r2SCAN+rVV10 run on orthorhombic antimony selenide bromide (SbSeBr) (Pnma, No. 62) finished: shear modulus = 10 GPa, Young's modulus = 26 GPa
GFN1-xTB (tight binding) run on zincblende aluminum monophosphide finished: volume = 21.5 Å³/atom